Calculated properties

When W3Cr2V3 (No. 69) is calculated with DFT-r2SCAN (remark: doubtful), the mixing energy relative to V3W5 and V3Cr5 in the Im-3m structure is 57.65 meV atom⁻¹.